DFT results

In experiments on B (amorphous), the smallest direct gap is 1.38 eV (film, from spectral dependence of imaginary permittivity, optical constants).
Q: What does r²SCAN0 give for alpha-B in R-3m, #166 (ε_[11-20] = +1.5%, uniaxial)?
A: The calculated minimum direct band gap is 3.339 eV.

Task: estimate the HSE06 result for Ga₂Ru in Fddd, #70 (under biaxial strain of +1.5% in the (001) plane).
Answer: calculated minimum direct band gap 1.514 eV

Q: What does rSCAN give for As₃Ga₂In₄P₃ in P3m1, #156 (4 GPa)?
A: The calculated minimum direct band gap is 0.577 eV.

Task: estimate the QSGW result for F₆GaTl in R-3, #148 (under biaxial strain of +3% in the (0001) plane).
Answer: calculated minimum direct band gap 8.241 eV

Q: What does HSE06 give for Br₃ClCsCu₂Tl in P1, #1 (under biaxial strain of +2.4% in the (001) plane)?
A: The calculated minimum direct band gap is 3.985 eV.

Q: What does evGW@r²SCAN give for ordered Li₀.₅Na₀.₅BiSe₂ in P2/m, #10?
A: The calculated minimum direct band gap is 1.924 eV.

Task: estimate the PBEsol result for Sr3Sb2O8 in R-3m (+2% biaxial strain in the (0001) plane, other dimensions held).
Answer: calculated minimum direct band gap 2.462 eV

Q: What does DD-RSH-CAM give for TlK2InCl4 in P2/m?
A: The calculated minimum direct band gap is 5.317 eV.

Q: What does rev-vdW-DF2 give for Br₄NbOTl in C2, #5 (under biaxial strain of +1.6% in the (010) plane)?
A: The calculated minimum direct band gap is 1.372 eV.

Q: What does GLLB-SC give for tetragonal CHN (1.5 GPa)?
A: The calculated minimum direct band gap is 9.948 eV.

Q: What does HISS+SOC give for O₄Rb₂U in I4/mmm, #139?
A: The calculated minimum direct band gap is 4.572 eV.

Task: estimate the evGW0@PBEsol result for PdO2F2 in P-1 (at 0.5 GPa).
Answer: calculated minimum direct band gap 2.835 eV

Task: estimate the HISS result for C₇Cl₅N in Pc, #7.
Answer: calculated minimum direct band gap 4.391 eV

Q: What does HSE06 give for Br₄Cl₂Rb₂Zr in C2/m, #12 (ε_[010] = -1%, uniaxial)?
A: The calculated minimum direct band gap is 4.029 eV.

Q: What does HSEsol give for Sc6YInO12 in R-3?
A: The calculated minimum direct band gap is 6.154 eV, the hole effective mass (harmonic mean over directions) is 2.162 m₀, the Voigt–Reuss–Hill shear modulus is 79.62 GPa, the Young's modulus E in the Hill approximation is 209.1 GPa, the elastic constant C11 is 297.8 GPa and the elastic constant C12 is 114.1 GPa.

Task: estimate the MS-B86bl result for CaGeO₅Zr in C2/c, #15.
Answer: calculated minimum direct band gap 4.288 eV

Q: What does r²SCANh+SOC give for AlInSrTe₄ in P4/nbm, #125 (lattice parameters set to BaInAlTe₄ values)?
A: The calculated minimum direct band gap is 1.657 eV.

Q: What does PBE0 give for S₂Se₂SnZr in P-3m1, #164?
A: The calculated minimum direct band gap is 2.728 eV.

When BaO (NaCl type, Fm-3m) is measured, the smallest direct gap is 3.98 eV (single crystal, 2 K, direct gap at X point).
Task: estimate the HSE06 result for BaO in P6₃/mmc, #194.
Answer: calculated minimum direct band gap 3.509 eV

Task: estimate the LDA result for C₂N₄Si in Pn-3m, #224 (1 GPa).
Answer: calculated minimum direct band gap 4.256 eV

Measurements on Al4O7Sr (C2/c) find an optical gap of 5.11 eV (powder, doped with 15% Dy3+, combustion synthesis, UV absorption).
Task: estimate the CAM-B3LYP result for Al₄O₇Sr in C2/c, #15 (under biaxial strain of -1% in the (001) plane).
Answer: calculated minimum direct band gap 8.959 eV

Q: What does SG4 give for BaPbSe₂ in P6₃/mmc, #194 (lattice parameters set to BaCaSe₂ values)?
A: The calculated minimum direct band gap is 1.133 eV.

Q: What does HSE06 give for Cs2UO4 in I4/mmm?
A: The calculated minimum direct band gap is 3.897 eV.

Task: estimate the MN12-SX result for ordered PbI₁.₅Br₀.₅ in P-3m1, #164.
Answer: calculated minimum direct band gap 2.462 eV and hole effective mass (harmonic mean over directions) 0.860 m₀